Formula; Space group; Functional; Remark; Result
YScZr2N4; P4/mmm; r²SCAN; -; volume of the conventional unit cell (8 atoms) 99.68 Å³
ferruccite (BF4Na); -; r²SCAN; -; "conventional cell volume (Z = 4) 274.2 Å³; volume per atom 11.42 Å³"
Pt6AlGe; I-42m; r²SCAN; -; volume of the unit cell (16 atoms) 240.2 Å³
B11 TiAg; P4/nmm; PBE; -; cell volume V (4 atoms) 68.97 Å³
2H-Se2W; -; LAK; -; "cell volume V (Z = 2) 133.9 Å³; volume per atom 22.31 Å³"
GeS3Se5Sn3; P3m1; LDA; -; "unit cell volume 269.1 Å³; number of formula units Z 1; volume per atom 22.42 Å³"
Fe3Na4O12Os; P-1; r²SCAN+U; -; "unit cell volume 211.4 Å³; number of atoms in the cell 20; volume per atom 10.57 Å³"
CoTa; Pnma; r²SCAN+rVV10; -; "unit cell volume 111.6 Å³; number of atoms in the cell 8"
Cd5HgO6; C2/m; r²SCAN+D3(BJ); -; "cell volume 318.2 Å³; number of formula units Z 2"
BiCa2P2Pb2SbSr2; Cm; optB88-vdW; -; cell volume (Z = 2) 671.5 Å³
GaP; R-3m; PBE; -; "unit cell volume (hexagonal axes) 257.0 Å³; number of atoms in the cell 12"
AgAlCuPt; Pmmm; PBEsol; -; "conventional cell volume 56.70 Å³; number of formula units Z 1"
S3Ti; P2_1/m; r²SCAN+D3(BJ); -; "volume of the unit cell 147.3 Å³; number of atoms in the cell 8"
Cr2S3; Immm; r²SCAN+rVV10; -; volume of the unit cell (10 atoms) 175.8 Å³
GaMg11S8Se4; P1; r²SCANh; -; "cell volume 1142 Å³; number of atoms in the cell 48"
AuIn2Sb3; Imm2; PET-OMat-S (machine-learned potential); -; "unit cell volume 411.5 Å³; number of formula units Z 2"
CaZnCu4; Cmmm; vdW-DF-cx; -; volume of the unit cell (Z = 2) 181.5 Å³
SnCd5S3TeSe2; Cm; r²SCAN; -; "unit cell volume 556.4 Å³; number of formula units Z 2"
PdV2; Fmmm; rev-vdW-DF2; -; "unit cell volume (12 atoms) 165.0 Å³; volume per atom 13.75 Å³"
CsPPb; R3m; LAK; -; "unit cell volume (hexagonal axes) 341.3 Å³; number of formula units Z 3"
BaLaPd6Au4; Immm; MACE-MPA-0 (machine-learned potential); -; "unit-cell volume 494.4 Å³; number of atoms in the cell 24"
I10MgTl6; P-31c; r²SCAN+rVV10; -; unit cell volume (Z = 2) 1240 Å³
NbO2; C2/m; SevenNet-l3i5 (machine-learned potential); -; "volume of the conventional unit cell (24 atoms) 336.8 Å³; volume per atom 14.04 Å³"
As2K2Ni; Cmcm; PET-OMat-S+D3(BJ) (machine-learned potential); -; "unit-cell volume 499.9 Å³; number of atoms in the cell 20"
TlCaPO4·6H2O; Pmn2_1; r²SCAN+rVV10; -; "unit cell volume 500.5 Å³; number of formula units Z 2"
K3ScCl6; Fm-3m; PET-OMat-S (machine-learned potential); -; cell volume (40 atoms) 1301 Å³
AgAl7; Fmmm; EAM (force field); -; unit cell volume (Z = 4) 533.0 Å³
GeSe2Sr; Pmc2_1; r²SCAN; -; "unit cell volume 210.9 Å³; number of formula units Z 2"
AlLiS2; R-3m; PET-MAD-S 1.6 (machine-learned potential); -; volume of the conventional unit cell (hexagonal axes, Z = 3) 191.5 Å³
Cs2PbSn2Te4; C2/m; PBEsol; -; unit cell volume (18 atoms) 691.4 Å³
Co4Ir2MoTa; Amm2; HSE06; doubtful: the cell isn't fully relaxed; "unit cell volume 218.9 Å³; number of formula units Z 2"
YInO3; R-3; r²SCAN; -; "volume of the unit cell (hexagonal axes) 409.2 Å³; number of formula units Z 6"